{"formula": "BaEu2PtO5", "sg": "P-4b2", "xc": "r²SCAN", "DOS at the Fermi level (SOC included) [per eV per atom]": 0.61}
{"formula": "La4IrIn", "sg": "C2/c", "xc": "r²SCAN", "DOS at the Fermi level (SOC included) [per eV per atom]": 0.74}
{"formula": "Sc4Hf3TiN8", "sg": "R-3m", "xc": "r²SCAN", "DOS at the Fermi level (SOC included) [per eV per atom]": 0.26, "cohesive energy per atom with spin-orbit coupling (SOC) [eV/atom]": 6.91}
{"formula": "PrNi2Sb2", "sg": "P4/nmm", "xc": "r²SCAN", "DOS at the Fermi level (SOC included) [per eV per atom]": 0.41}
{"formula": "Sc2MgIr5B2", "sg": "P4/mbm", "xc": "r²SCAN", "DOS at the Fermi level (SOC included) [per eV per atom]": 0.31, "cohesive energy per atom with spin-orbit coupling (SOC) [eV/atom]": 6.24}
{"formula": "OsAl", "sg": "Pm-3m", "xc": "r²SCAN", "DOS at the Fermi level (SOC included) [per eV per atom]": 0.60, "cohesive energy per atom with spin-orbit coupling (SOC) [eV/atom]": 6.12}
{"formula": "Sr3Pd4Sn2As2", "sg": "P-3m1", "xc": "r²SCAN", "DOS at the Fermi level (SOC included) [per eV per atom]": 0.27}
{"formula": "TiTaW6", "sg": "P4/mmm", "xc": "r²SCAN", "DOS at the Fermi level (SOC included) [per eV per atom]": 0.52, "cohesive energy per atom with spin-orbit coupling (SOC) [eV/atom]": 7.28}
{"formula": "La5AuGa4", "sg": "P4/mmm", "xc": "r²SCAN", "DOS at the Fermi level (SOC included) [per eV per atom]": 0.67}
{"formula": "Y2AgAu3Zn4", "sg": "P-4m2", "xc": "r²SCAN", "DOS at the Fermi level (SOC included) [per eV per atom]": 0.46}
{"formula": "Hf2TeSe3", "sg": "P-3m1", "xc": "r2SCAN+rVV10", "DOS at the Fermi level (SOC included) [per eV per atom]": 0.006}
{"formula": "KCu2SnF8", "sg": "P-1", "xc": "r2SCAN+U", "DOS at the Fermi level (SOC included) [per eV per atom]": 0.38}